Simulation summary

Task: estimate the r²SCAN result for In6SnBi (P4/mmm).
Answer: per-atom electron population of the occupied In(5s) states 1.4, band center ε_5s − EF of occupied In states -4.48 eV, per-atom electron population of the occupied In(5p) states 1.6, band center ε_5p − EF of occupied In states -3.68 eV, per-atom electron population of the occupied Sn(5s) states 1.6 and band center ε_5s − EF of occupied Sn states -6.58 eV

Task: estimate the r²SCAN result for BaPd(SO4)2 (C2/m).
Answer: ε_inf 2.88, ionic dielectric constant 3.80, refractive index 1.70, n_max − n_min 0.278, sub-bandgap reflectance 0.067 and optical polarizability 17.3 Å³ per formula unit

Q: What does r²SCAN give for Mg4Zn3 (I4/mmm)?
A: The free-carrier plasma energy without interband screening is 8.06 eV, the lowest bare plasma energy over all polarisations is 7.73 eV, the energy of the lowest plasmon mode is 11.48 eV, the quasi-static Q_LSPR (−ε1/ε2) at 633 nm is 2.0, the total solar absorptance of an opaque surface is 13 % and the luminous transmittance of a 10 nm thick film is 16 %.

Q: What does r2SCAN+rVV10 shifted to the HSE06 gap give for C18H16N2O2 (P-1)?
A: The refractive index n (λ → ∞) is 1.87, the ε_inf is 3.52, the n at 589 nm is 1.98, the Δn(λ → ∞) is 0.472, the birefringence at 589 nm is 0.630 and the reciprocal dispersive power is 9.0.

Task: estimate the HSE result for ErSeI (Pmmn) (remark: 4f levels left out).
Answer: calculated 1L band gap 3.20 eV

Task: estimate the r2SCAN+U result for Sr2CrSbO6 (I4/m).
Answer: Cr NQCC (absolute value) 2.04 MHz, position of the highest-frequency peak in the chromium NQR spectrum 1.02 MHz, principal EFG component Vzz at the Sb site 1.53 ×10²¹ V/m², EFG asymmetry parameter η at the Sb site 0.00, Sb NQCC (absolute value) 20.1 MHz and position of the highest-frequency peak in the antimony NQR spectrum 6.03 MHz

Q: What does r²SCAN give for a (0001)-oriented surface of NiAs-type PdSb (a half-occupied layer of Sb termination above Pd)?
A: The outward displacement of the outermost Sb atoms relative to the slab centre is -0.14 Å.

Q: What does GGA-PBEsol give for Mn9Co7 (Pm-3m)?
A: The majority-spin plasma energy is 2.7 eV, the Fermi-level DOS of majority-spin electrons is 0.67 per eV per atom, the EPC constant λ (majority spin) is 0.28, the spin-resolved λtr for the majority channel is 0.31, the Drude plasma energy ħω_p in the minority-spin channel is 2.1 eV and the N(EF) for minority spin is 0.093 per eV per atom.

Task: estimate the r2SCAN with HSE06 band edges result for interstitial O in Ge(SeO3)2 (Pa-3).
Answer: number of singly occupied orbitals in the +1 charge state 1, number of singly occupied orbitals in the 0 charge state 0.00 and number of singly occupied orbitals in the -2 charge state 0.00

Task: estimate the r²SCAN result for Y5ScMg4 (P4/mmm).
Answer: plasma frequency 1.87 eV, rms Fermi velocity ⟨v_F²⟩^(1/2) 2.03 ×10⁵ m/s, ρ0λ product 32.4 ×10⁻¹⁶ Ω m², smallest principal plasma frequency 0.96 eV, Drude plasma energy (maximum over directions) 2.18 eV and resistivity × MFP along the best axis 23.8 ×10⁻¹⁶ Ω m²

Task: estimate the r2SCAN+SOC result for Pd8Al7Ir (P1) (close pair) (remark: doubtful: it includes the strain energy of another functional's geometry).
Answer: energy change ΔE on forming the pair from isolated defects -0.789 eV

Q: What does r2SCAN+rVV10 with HSE06 band edges give for CaWO4(001) (I4_1/a) on HfS3(001) (P2_1/m)?
A: The valence band offset ΔEv (positive if lower in HfS3) is -1.80 eV and the conduction band offset ΔEc (positive if lower in HfS3) is 1.84 eV.

Task: estimate the r2SCAN+rVV10 result for MgPd5P4 (P2_1/c).
Answer: formation energy from the elements -0.52 eV atom⁻¹

Task: estimate the r²SCAN result for Sc8Al2Sn (C2/m).
Answer: d(log moment)/d(log volume) 0.12 and B 68.1 GPa

Q: What does r2SCAN+SOC give for hole transport in SnGe7Te8 (R3m) (remark: The undoped crystal's own electrons and holes change the coefficient by 10 μV/K or more up to 10¹⁸ per cm³ at 600 K and up to 10¹⁹ at 900 K, and the second set's often at heavier doping and lower temperature too. Those values hang on the gap, and on giving electrons and holes the same relaxation time. r2SCAN usually makes a gap too narrow. HSE06 gives these bands a gap of 0.53 eV)?
A: The S (900 K, doping 1e+18 cm⁻³) is 91 uV/K, the S (900 K, doping 1e+19 cm⁻³) is 244 uV/K, the S (900 K, doping 1e+20 cm⁻³) is 232 uV/K and the S (900 K, doping 1e+21 cm⁻³) is 72 uV/K.

Task: estimate the GGA-PBEsol result for empressite (AgTe).
Answer: formation energy from the elements -0.02 eV atom⁻¹

Q: What does r2SCAN, against HSE06's band edges give for Ag on Ba's site in BaSiSe3 (Pnma)?
A: The donor ionisation energy (EC − ED) is 2.45 eV and the Ag acceptor binding energy measured from the VBM is 0.41 eV.

Task: estimate the HSE result for Rb2PbUO6 (Fm-3m).
Answer: calculated minimum direct energy gap 2.91 eV, calculated electronic band gap Eg with SOC included 2.60 eV and calculated minimum direct band gap with spin-orbit coupling 2.60 eV

Task: estimate the r²SCAN result for Ba3Pt2Zn2 (Immm).
Answer: bulk resistivity times mean free path along the axis where the product is largest 32.2 ×10⁻¹⁶ Ω m²

Task: estimate the r²SCAN result for Co2Ni4Ge3 (Pnma).
Answer: calculated Eg 0.00 eV

Q: What does HSE06+SOC give for Cd0.5Mg0.5S/Zn0.1875Mg0.8125S0.8125Te0.1875 on GaAs(001)?
A: The conduction band offset ΔEc (positive if lower in Cd0.5Mg0.5S) is 0.640 eV, the valence band offset ΔEv (positive if lower in Zn0.1875Mg0.8125S0.8125Te0.1875) is -0.622 eV, the calculated band gap of Cd0.5Mg0.5S is 3.13 eV and the calculated band gap of Zn0.1875Mg0.8125S0.8125Te0.1875 is 3.14 eV.

Task: estimate the r2SCAN+SOC result for electrons in MoO2Br2 (Cc).
Answer: S (900 K, doping 1e+18 cm⁻³) -729 uV/K, S (900 K, doping 1e+19 cm⁻³) -540 uV/K, S (900 K, doping 1e+20 cm⁻³) -345 uV/K and S (900 K, doping 1e+21 cm⁻³) -180 uV/K

Task: estimate the r²SCAN result for Hf3CoRhCuAl3 (P-6) (remark: metallic, and in good metals electrons carry most of the heat).
Answer: Pugh's ratio B/G 1.82, longitudinal wave velocity 5.26 km s⁻¹, shear-wave speed cs 2.96 km s⁻¹, mean sound velocity vm 3.30 km s⁻¹, Debye temperature 389 K and minimum lattice thermal conductivity 0.98 W m-1 K-1

Task: estimate the r²SCAN result for Ba2ScRuO6 (Fm-3m).
Answer: maximum phonon wavenumber 762 cm⁻¹, phonon band centre 310 cm⁻¹, Debye temp. (from avg. phonon frequency) 594 K, largest phonon band gap 116 cm⁻¹, phonon zero-point energy EZP 57.6 meV atom⁻¹ and gravimetric heat capacity at constant volume (298 K) 0.392 J g⁻¹ K⁻¹